Simulation summary

According to PET-MAD, harmonic (on a structure that the potential relaxed and DFT didn't), AgLuS2 (I41md) (element: Ag) has a lowest optical phonon at Γ (negative if imaginary) by a learned potential of 20 cm⁻¹, a highest phonon at Γ without the LO shift by a learned potential of 290 cm⁻¹, a lowest phonon among the waves that double the cell (negative if imaginary) by a learned potential of 18 cm⁻¹ and a top of the phonon spectrum by a learned potential of 350 cm⁻¹. According to r2SCAN with independent particles and HSE06's gap, where absorption reaches 1 per μm, Hg2CdSnF6 (Pnnm) (remark: by direct transitions alone, 0.08 eV above the indirect gap) has a photon energy at which absorption reaches 1 per μm of 3.32 eV.